First-principles data

r2SCAN meta-GGA gives Ba2NiZn (space group Amm2, No. 38) a unit cell volume (Z = 2) of 277.4 Å³ and a volume per atom of 34.67 Å³.

r2SCAN+U gives KPuVCl6 (space group P-31c, No. 163) a volume of the conventional unit cell (18 atoms) of 546.1 Å³ and a volume per atom of 30.34 Å³.

r2SCAN meta-GGA predicts that TiCo2InN (space group P4/mmm, No. 123) (remark: doubtful) has a unit-cell volume of 62.60 Å³, a number of atoms in the cell of 5 and a volume per atom of 12.52 Å³.

r2SCAN meta-GGA predicts that NbZnCu4 (space group F-43m) has a cell volume (24 atoms) of 312.1 Å³.

PET-MAD-S 1.6 (machine-learned potential) gives zinc-blende GaN (space group F-43m) a conventional cell volume (8 atoms) of 90.96 Å³.

r2SCAN meta-GGA predicts that KGeF2Cl (space group P21/m, No. 11) has a conventional cell volume of 219.8 Å³ and a number of atoms in the cell of 10.

SevenNet-0+D3(BJ) (machine-learned potential) predicts that WO2 (space group R3m) has a unit-cell volume (hexagonal axes) of 126.1 Å³ and a number of formula units Z of 3.

PBE+D3(BJ) predicts that ordered MoS1.5Se0.25Te0.25 (space group Pm, No. 6) has a volume of the conventional unit cell (12 atoms) of 220.2 Å³.

PBE+U gives CaNi2Nb2O7 (space group I4/mmm) a volume of the unit cell of 302.2 Å³ and a number of atoms in the cell of 24.

HISS predicts that NiGe2 (space group I4/mcm) has a volume of the unit cell (Z = 4) of 167.3 Å³.

r2SCAN meta-GGA predicts that ordered Cd0.5Zn0.5Te (space group P3m1, No. 156) has a unit cell volume of 127.3 Å³, a number of atoms in the cell of 4 and a volume per atom of 31.83 Å³.

r2SCAN meta-GGA gives O3-type NaCrS2 (space group R-3m) a unit cell volume (hexagonal axes) of 214.3 Å³, a number of formula units Z of 3 and a volume per atom of 17.86 Å³.

DFT (PBEsol) gives Zn2C (space group P63/mmc, No. 194) a volume of the conventional unit cell of 82.17 Å³ and a number of atoms in the cell of 6.

r2SCAN meta-GGA gives Ba(N3)Cl (space group P21/m, No. 11) a cell volume V (10 atoms) of 194.4 Å³ and a volume per atom of 19.44 Å³.

r2SCAN meta-GGA predicts that Zr4Mo2Ga3C3 (space group C2/c, No. 15) has a volume of the conventional unit cell (48 atoms) of 734.4 Å³.

DFT (PBEsol) predicts that paraelectric barium aluminate has a volume of the conventional unit cell of 208.0 Å³, a number of formula units Z of 2 and a volume per atom of 14.86 Å³.

r2SCAN+U predicts that NiGeSi2O7 (space group P1, No. 1) has a cell volume of 112.1 Å³ and a number of formula units Z of 1.

HSE06 hybrid DFT gives Ca4Sb2O9 (space group P-3c1, No. 165) a cell volume V (30 atoms) of 408.0 Å³ and a volume per atom of 13.60 Å³.

DFT-LDA predicts that titanium digermanide (TiGe2) (space group P6222, No. 180) has a volume of the conventional unit cell of 136.0 Å³ and a number of formula units Z of 3.

r2SCAN+SOC predicts that TaZnRhAl (space group F-43m, No. 216) has a unit cell volume (Z = 4) of 239.1 Å³ and a volume per atom of 14.95 Å³.

r2SCAN meta-GGA gives La2Ga3Al5 (space group P-4m2) a cell volume of 207.3 Å³ and a number of formula units Z of 1.

HSE06 hybrid DFT predicts that YAc2AlO6 (space group R-3, No. 148) has a conventional cell volume (hexagonal axes) of 405.0 Å³, a number of atoms in the cell of 30 and a volume per atom of 13.50 Å³.

r2SCAN meta-GGA predicts that Pt2GeBi3 (space group Pm, No. 6) has a cell volume of 147.6 Å³ and a number of formula units Z of 1.

DFT (PBEsol) predicts that TaTeSe (space group P-3m1, No. 164) has a unit-cell volume of 144.1 Å³ and a number of atoms in the cell of 6.

DFT (PBEsol) gives Y2ScNi9 (space group R-3m, No. 166) a unit-cell volume (hexagonal axes) of 485.0 Å³, a number of formula units Z of 3 and a volume per atom of 13.47 Å³.

DFT (PBEsol) predicts that Rh2Cu4Al (space group C2/m, No. 12) has a cell volume V (14 atoms) of 173.8 Å³.

r2SCAN+rVV10 predicts that Cs3K3Ba4Ta2O12 (space group Cm) has a volume of the unit cell of 908.2 Å³ and a number of formula units Z of 2.

r2SCAN+rVV10 predicts that InGa4S7 (space group Pmn21) has a cell volume of 561.8 Å³ and a number of formula units Z of 2.

r2SCAN meta-GGA gives Sr2AuO2Br (space group R-3m) a unit cell volume (hexagonal axes, 18 atoms) of 417.4 Å³ and a volume per atom of 23.19 Å³.

rev-vdW-DF2 predicts that half-Heusler TiNiSn (space group F-43m) has a cell volume V of 206.8 Å³ and a number of formula units Z of 4.

DFT (PBEsol) gives Mg2Zn5S7 (space group R3m, No. 160) a volume of the unit cell (hexagonal axes, 42 atoms) of 845.1 Å³.

r2SCAN meta-GGA predicts that AgCuGa2Te3Se (space group Pc) has a cell volume V (16 atoms) of 442.8 Å³ and a volume per atom of 27.68 Å³.